Computed values

DFT (r2SCAN) run on BaMo2TeO9 [P21] finished: shear modulus = 30.0 GPa, Young's modulus = 76.5 GPa, Poisson ratio = 0.28, density = 5.41 g/cm³, hydrostatic bulk modulus = 55.5 GPa, universal anisotropy index = 0.23
DFT-PBEsol run on CuAu-ordered CuInS₂, ε_biax = +2% in the (100) plane finished: lowest optical phonon at the zone centre (negative if imaginary) = 67.42 cm⁻¹
r2SCAN+U run on Cu3GeCl2F6 [C2/m] finished: magnetisation = 0.070 T, spin polarisation at Fermi level = -100 %
DFT (r2SCAN) run on ScZrAl2 [P4/mmm], (100) surface, ending in half a plane of Al over ScZr finished: tensile surface stress averaged over directions = 1.2 N/m
HSE06+D3(BJ) run on ScSbSeTe₂ [R-3m] finished: density of states within about 0.2 eV of the Fermi level = 0.053 states/eV per atom
r2SCAN+rVV10 run on ordered LaOI₀.₂₅Cl₀.₇₅ [P4mm] finished: hole mass (in the ab plane) = 0.94 m_e
MACE-MPA-0 (machine-learned potential) run on FeAuF6 [R-3], -1.6% biaxial strain in the (10-10) plane finished: lowest optical phonon at the zone centre (negative if imaginary) = 42.60 cm⁻¹
DFT (r2SCAN) run on BaInGa₃ [I-4m2], under biaxial strain of +3% in the (001) plane, other dimensions fixed (remark: without LO-TO splitting) finished: highest zone-center phonon = 181 cm⁻¹
r2SCAN+rVV10 run on Y₅SnTe₅ [C2/m] finished: electrons per atom (filled shells, Y 4d) = 2.0, electrons per atom (filled shells, Sn 5s) = 1.4, band centre from the Fermi level (filled shells, Sn 5s) = -7.63 eV, electrons per atom (filled shells, Sn 5p) = 3.3, band centre from the Fermi level (filled shells, Sn 5p) = -1.91 eV, electrons per atom (filled shells, Te 5s) = 1.7
r2SCAN with HSE06 band edges run on PdSb₂/3C-SiC (100) interface (remark: this method failed its lab check) finished: electron barrier = 0.59 eV, hole barrier = 1.63 eV
DFT-PBEsol run on MgRhCu₂ [I4/mmm] finished: resistivity times mean free path, ρλ (mean over directions) = 10.30 10⁻¹⁶ Ω m², resistivity times mean free path, ρλ (in the basal plane) = 11.94 10⁻¹⁶ Ω m², resistivity times mean free path, ρλ (along c) = 8.089 10⁻¹⁶ Ω m², Poisson's ratio (Hill average) = 0.371, longitudinal speed of sound in a polycrystal = 4.943 km/s, transverse speed of sound in a polycrystal = 2.240 km/s
rSCAN run on SiSe2 [I-42d], at 6 GPa finished: hole mass (harmonic mean over directions) = 0.417 m_e
r2SCAN+U+rVV10 run on FeScO₂Br₂ [Pmm2] finished: electron effective mass = 20.00 electron masses
r2SCAN+rVV10 run on RbMgCl₃ [P6₃/mmc] finished: electrons per atom (filled shells, Rb 4p) = 6.0, band centre from the valence band top (filled shells, Rb 4p) = -8.62 eV, electrons per atom (filled shells, Cl 3p) = 5.8, band centre from the valence band top (filled shells, Cl 3p) = -1.42 eV
r2SCAN+rVV10 run on Ta2WO7 [P21/c] finished: volume = 12 Å³ per atom
r2SCAN+rVV10 run on Li₂TeO₃ [C2/c] finished: mean on site force constant (Li) = 81 N/m, mean on site force constant (Te) = 547 N/m, mean on site force constant (O) = 220 N/m
r2SCAN with spin–orbit coupling run on AgGa₃As₂Se₂ [P-4m2], n-type conduction (remark: The undoped crystal's own electrons and holes change the coefficient by 10 μV/K or more up to 10¹⁸ per cm³ at 900 K, and the second set's often at heavier doping and lower temperature too. Those values hang on the gap, and on giving electrons and holes the same relaxation time. r2SCAN usually makes a gap too narrow. HSE06 gives these bands a gap of 0.87 eV) finished: Seebeck coefficient at 600 K (doping 1e+18 per cm³) = -242 μV/K, Seebeck coefficient at 600 K (doping 1e+19 per cm³) = -102 μV/K
hybrid DFT (HSE06) run on ordered CuGaSe₀.₅S₁.₅(001) surface [C2], top layer S, then Ga, from the bulk band edges finished: surface electron affinity = 4.1 eV
HSE06+D3 run on C₆H₁₀Cl₄N₄Sn [P-1] finished: density = 1.883 g/cm³, mean distance to the nearest neighbour = 1.286 Å, lattice constant a = 7.189 Å, lattice constant c = 7.459 Å, mean distance from the Sn site to its 4 nearest neighbours = 2.720 Å
DFT (r2SCAN) run on Mg2PdZn5 [I4/mmm] finished: colour CIELAB (L*) = 91, colour CIELAB (a*) = 1, colour CIELAB (b*) = 3, colour CIELAB (C*) = 3
r2SCAN+D4 run on SrIn2As2 [P63/mmc] finished: calculated band gap = 0.1 eV
DFT (r2SCAN) run on KBaYB₆O₁₂ [R3] finished: energy above hull = 17 meV/atom, cohesive energy = 6.60 eV/atom, density = 3.31 g/cm³
DFT (r2SCAN) run on Ta3W2Rh [P4/mmm] finished: states at the Fermi level per eV per atom of its element (Ta 5d) = 0.50, states at the Fermi level per eV per atom of its element (W 5d) = 0.82, states at the Fermi level per eV per atom of its element (Rh 4d) = 0.62
DFT (r2SCAN) run on ordered In₀.₂₅Ga₀.₇₅As₀.₇₅Sb₀.₂₅ [R3m], Sn-on-Ga substitution (Sn_Ga) (site 1 of 3), on 1 of 12 sublattice sites finished: density of states within about 0.4 eV of the Fermi level = 0.144 states/eV per atom